First-principles data

r2SCAN predicts that TlSn4 in P-3m1, trigonal has an atomic volume of 34.4 Å^3/atom.
r2SCAN+rVV10 gives Hf(0001)/polar orthorhombic hafnia-type HfO2(210) an equilibrium interfacial distance d_0 of 1.40 Å.